First-principles data

According to DFT-HSE06, orthorhombic Pd$_5$Ag$_3$ (Cmmm) (uniaxial [010] strain of +1.6%) has a lowest zone-centre optic mode frequency (negative when imaginary) of 81.45 1/cm.
At the DFT-r2SCAN level, tetragonal PbNi$_2$Sn$_2$O$_7$ (I4/mmm) (remark: not the ground state) shows a lowest zone-centre optic mode frequency (negative when imaginary) of -70.44 1/cm.
According to DFT-PBEsol, CuIn2 (R-3m) has a lowest zone-centre optic mode frequency (negative when imaginary) of 56.94 1/cm.
According to HSEsol, triclinic KGaSnSeS$_3$ (P1) has a lowest zone-centre optic mode frequency (negative when imaginary) of 59.65 1/cm.
According to DFT-PBEsol, Ti2LiAl3 (Cmmm) has a lowest zone-centre optic mode frequency (negative when imaginary) of 180.9 1/cm, an EPC constant λ of 0.195 and an average distance an electron travels between collisions at room temperature of 9.564 nm.
At the rVV10 level, orthorhombic CuC$_2$P$_3$ (Cmcm) shows a lowest zone-centre optic mode frequency (negative when imaginary) of 15.52 1/cm.
According to DFT-PBEsol, orthorhombic Cs$_4$BiAsSb$_4$ (Fmm2) (fixed Fr$_4$BiAsSb$_4$ cell) has a lowest zone-centre optic mode frequency (negative when imaginary) of 14.25 1/cm.
At the DFT-PBEsol level, tetragonal CaZnPN (P4/nmm) shows a lowest zone-centre optic mode frequency (negative when imaginary) of -138.4 1/cm.
At the DFT-PBEsol level, tetragonal Ba$_2$ZrS$_2$Se$_2$ (I4/mmm) shows a lowest zone-centre optic mode frequency (negative when imaginary) of 51.75 1/cm, a mean phonon thermal conductivity κ$_{ph}$ at a temperature of 300 K of 1.926 W/(m·K), a lattice contribution to the thermal conductivity normal to the c axis at room temperature of 2.301 W/(m·K), a lattice thermal conductivity parallel to c (300 K) of 1.177 W/(m·K) and a direction-averaged lattice contribution to the thermal conductivity at room temperature with every element isotopically pure of 1.944 W/(m·K).
According to optB88-vdW, NaSrSb (F-43m) has a lowest zone-centre optic mode frequency (negative when imaginary) of 129.1 1/cm.
At the PET-OMAD-S (machine-learned potential) level, monoclinic Pd$_5$Sn (C2) shows a lowest zone-centre optic mode frequency (negative when imaginary) of 81.71 1/cm.
At the SevenNet-l3i5 (machine-learned potential) level, hexagonal SrPt$_2$Cu$_3$ (P6/mmm) shows a lowest zone-centre optic mode frequency (negative when imaginary) of 67.03 1/cm.
According to DFT-PBEsol, trigonal Ta$_4$Mo$_5$ (P$\bar{3}$m1) has a lowest zone-centre optic mode frequency (negative when imaginary) of 110.5 1/cm, an ab-plane electron-phonon resistivity at room temperature of 4.379 μΩ-cm, a phonon-limited resistivity along the c axis at room temperature of 5.616 μΩ-cm, an EPC constant λ of 0.219 and an average distance an electron travels between collisions at room temperature of 18.70 nm.
At the DFT-r2SCAN level, rhombohedral In$_2$Ga$_2$P$_3$As (R3m) shows a lowest zone-centre optic mode frequency (negative when imaginary) of 47.65 1/cm, a mean phonon thermal conductivity κ$_{ph}$ at a temperature of 300 K of 30.30 W/(m·K), a lattice contribution to the thermal conductivity normal to the c axis at room temperature of 32.59 W/(m·K) and a direction-averaged lattice contribution to the thermal conductivity at room temperature with every element isotopically pure of 30.83 W/(m·K).
At the GAM level, cubic ScPdCoIn (F$\bar{4}$3m) shows a lowest zone-centre optic mode frequency (negative when imaginary) of 154.7 1/cm.
At the DFT-PBEsol level, tetragonal Ba$_5$Ga (P4/mmm) shows a lowest zone-centre optic mode frequency (negative when imaginary) of 23.35 1/cm.
According to DFT-PBEsol, MoPt2-type VPt$_2$ ((001) in-plane biaxial strain of -1%) has a lowest zone-centre optic mode frequency (negative when imaginary) of 113.9 1/cm.
According to DFT-r2SCAN, monoclinic CaSbO$_2$Cl (P2$_1$/m) has a lowest zone-centre optic mode frequency (negative when imaginary) of 87.52 1/cm, a direction-averaged optical dielectric constant of 3.650 and a static refractive index n(0) averaged over directions of 1.910.
According to rev-vdW-DF2, hexagonal InPd (P6$_3$/mmc) has a lowest zone-centre optic mode frequency (negative when imaginary) of 124.9 1/cm.
According to PET-OMat-S (machine-learned potential), monoclinic AuGeAs$_2$ (C2/m) has a lowest zone-centre optic mode frequency (negative when imaginary) of 23.58 1/cm.
At the PET-OMAD-S (machine-learned potential) level, Li6YLuP4 (C2/m) shows a lowest zone-centre optic mode frequency (negative when imaginary) of 94.33 1/cm.
According to MACE-MPA-0 (machine-learned potential), trigonal LiScSTe (P3m1) (fixed LiLuSTe cell) has a lowest zone-centre optic mode frequency (negative when imaginary) of 84.60 1/cm.
According to DFT-r2SCAN, trigonal Ga$_5$In$_3$Sb$_8$ (P3m1) has a lowest zone-centre optic mode frequency (negative when imaginary) of 20.67 1/cm.
At the DFT (LDA) level, CdPb3SSeTe2 (Cm, #8) shows a lowest zone-centre optic mode frequency (negative when imaginary) of 31.64 1/cm.
At the HSE12s level, tetragonal W$_5$Fe (P4/mmm) shows a lowest zone-centre optic mode frequency (negative when imaginary) of 79.90 1/cm.
According to PET-OMat-S (machine-learned potential), Mg3Mn2HgS6 (P3m1) (remark: not the ground state) has a lowest zone-centre optic mode frequency (negative when imaginary) of 25.89 1/cm.
At the DFT-PBEsol level, MgScSn2 (P4/mmm) shows a lowest zone-centre optic mode frequency (negative when imaginary) of 97.79 1/cm, an ab-plane electron-phonon resistivity at room temperature of 17.84 μΩ-cm, a phonon-limited resistivity along the c axis at room temperature of 25.03 μΩ-cm, an EPC constant λ of 0.638 and an average distance an electron travels between collisions at room temperature of 5.772 nm.
Measurements on unstrained SiC (phase not stated) find an electronic permittivity of 6.52 (300 K). Measurements on unstrained SiC (α, P63mc) find a refractive index of 2.68. At the DFT-r2SCAN level, 8H-SiC (uniaxial [1$\bar{1}$00] strain of -3%) shows a lowest zone-centre optic mode frequency (negative when imaginary) of 112.7 1/cm, a direction-averaged optical dielectric constant of 6.561 and a static refractive index n(0) averaged over directions of 2.561.
According to PET-OMAD-S (machine-learned potential), infinite-layer SrCuO$_2$ (P4/mmm) (uniaxially strained by +2.25% along [100], zero transverse strain) has a lowest zone-centre optic mode frequency (negative when imaginary) of 139.4 1/cm.
According to DFT-HSE06, LaCd2HgSi (I4mm) has a lowest zone-centre optic mode frequency (negative when imaginary) of 58.54 1/cm.
At the DFT-PBEsol level, tetragonal MgVGe (P4/nmm) (P = 4 GPa) shows a lowest zone-centre optic mode frequency (negative when imaginary) of 131.9 1/cm.
At the DFT-PBEsol level, trigonal In$_2$B$_2$AsP$_3$ (P3m1) shows a lowest zone-centre optic mode frequency (negative when imaginary) of -38.35 1/cm.